DFT results

| formula | symmetry | system | theory | remark | result | experiment |
|---|---|---|---|---|---|---|
| Rb2CdO2 | Pbcn | - | r2SCAN meta-GGA | - | E_form -1.25 eV/atom | - |
| Y8P3NSe4 | R-3m, rhombohedral | - | r2SCAN meta-GGA | metallic, and in good metals electrons carry most of the heat | K/μ 1.48; P-wave velocity VP 5.73 km s⁻¹; transverse wave speed cT 3.42 km s⁻¹; mean acoustic wave velocity 3.78 km s⁻¹; characteristic Debye temperature Θ 400 K; κ_min 0.88 W/mK | - |
| MgHf(BO3)2 | R-3, rhombohedral | - | r2SCAN meta-GGA | - | net magnetic moment μ 0.00 Bohr magnetons per atom | - |
| CaAgIn5 | P4/mmm | - | r2SCAN meta-GGA | - | principal EFG component Vzz at the Ca site 0.11 ×10²¹ V/m²; ηQ(Ca) 0.00; Ca quadrupolar coupling magnitude 0.107 MHz; max. NQR freq. (Ca) 0.023 MHz; principal EFG component Vzz at the Ag site 0.43 ×10²¹ V/m²; ηQ(Ag) 0.00 | - |
| Ga2Se5 | C2/m | electrons | HSE06+SOC | - | maximum power factor divided by relaxation time at room temperature with a Seebeck coefficient magnitude of at least 100 μV/K 5.7 ×10¹⁰ W/(m K² s) | - |
| Mg2Pd7Hg3 | I4/mmm, tetragonal | - | r2SCAN meta-GGA | - | E_form -0.41 eV/atom | - |
| TaRhZn | P63/mmc, hexagonal | - | r2SCAN meta-GGA | - | wavelength of the reflectance dip 630 nm; dip reflectance 56 % | - |
| Ni2GaAs | P21/c, monoclinic | - | r2SCAN meta-GGA | - | E_form -0.33 eV/atom | - |
| Co2NiSi3 | - | thin (11-20)-oriented layer, parent-cubic {110} orientation, with a thickness of about 8 Å | r²SCAN-L | - | work function 4.80 eV | - |
| ordered Hg0.4Zn0.6Se | Cm, monoclinic | neutral Zn on the Hg site (Zn_{Hg}), calculated in a cell of 30 atoms | HSE06 hybrid DFT | - | average outward displacement of the defect's nearest neighbors -0.155 angstrom; greatest distance moved by any host atom 0.171 angstrom | - |
| ZrCl3 | C2/m | - | HSE06 hybrid DFT | - | computed monolayer bandgap Eg 1.36 eV | - |
| P-3m1 Cs2PtC2 (10-10) with a P6/mmm YGa2 (10-11) overlayer, fit 2 | - | - | r²SCAN+rVV10 | this method failed a lab check: work of separation | work of separation 0.379 J m⁻² | - |
| ZrTaSi | P4/nmm, tetragonal | (100) surface plane, slab thickness = 3.8 Å | vdW-DF3-opt2 | - | computed band-gap energy 0.00 eV | - |
| Ba6TeSe3S2 | C2/m, monoclinic | hole transport | HSE06+SOC | - | Seebeck coefficient α for a doping density of 1e+18/cm³ at 900 K 613 μV K⁻¹; Seebeck coefficient α for a doping density of 1e+19/cm³ at 900 K 416 μV K⁻¹; Seebeck coefficient α for a doping density of 1e+20/cm³ at 900 K 226 μV K⁻¹; Seebeck coefficient α for a doping density of 1e+21/cm³ at 900 K 89 μV K⁻¹ | - |
| Ta8Au | I4/mmm, tetragonal | - | r²SCAN+D3(BJ)-ATM+SOC | - | DOS within ~0.2 eV of EF 0.718 states/eV per atom | - |
| ordered AgInTe0.5S1.5 | C2, monoclinic | - | MACE-MPA-0 (machine-learned potential) | - | K0 42 GPa | - |
| C13H19NO4 | P21, monoclinic | - | r²SCAN+rVV10 | - | shear modulus μ 8.3 GPa; E-modulus 21.2 GPa; Poisson ratio (ν) 0.27; crystallographic density Dx 1.43 g/cm3; B 14.9 GPa; Ranganathan–Ostoja-Starzewski anisotropy index 1.1 | - |
| GaAl2BN4 | I-4, tetragonal | under an applied pressure of 2 GPa | HSE06 hybrid DFT | - | computed minimum vertical band gap 4.370 eV | - |
| Ti3Ge | Pm-3m | - | r2SCAN meta-GGA | - | mean Bader effective charge QB of Ti 0.63 e; mean Bader effective charge QB of Ge -1.90 e | - |
| SnNb3S6 | P6322, hexagonal | - | r2SCAN meta-GGA | - | elastic tensor component C11 167 GPa; elastic tensor component C12 44.2 GPa; elastic tensor component C13 21.1 GPa; elastic tensor component C33 96.8 GPa; elastic tensor component C44 29.4 GPa | - |
| BaY2Si2S8 | Cc, monoclinic | - | r2SCAN meta-GGA | - | effective electron mass in the b direction 2.4 m_e; me* at 10° from a 5.0 m_e; electron effective mass at 10° from the normal to the ab plane 9.5 m_e | - |
| ordered Cs0.5Rb0.5FeBr4 | P-1, triclinic | - | r²SCAN+U+rVV10 | - | principal EFG component Vzz at the Cs site 5.72 ×10²¹ V/m²; ηQ(Cs) 0.96; Cs quadrupolar coupling magnitude 0.474 MHz; max. NQR freq. (Cs) 0.092 MHz; principal EFG component Vzz at the Rb site -3.19 ×10²¹ V/m²; ηQ(Rb) 0.69 | - |
| BiSbTe | Pnma, orthorhombic | 121Sb Mössbauer spectroscopy | r²SCAN+rVV10 | - | isomeric shift of Sb referred to InSb -2.65 mm/s; electric quadrupole interaction parameter eQV_zz for antimony 5.22 mm/s; principal EFG component Vzz at the Sb site -11.9 ×10²¹ V/m² | - |
| wurtzite BP | P63mc | -0.8% uniaxial strain along [11-20] | PBEsol on HSE06 bands+SOC | - | μh along the stress axis at room temperature 4934 cm2/V·s | unstrained BP (F-43m): hole mobility 70 cm²/(V s) (300 K) |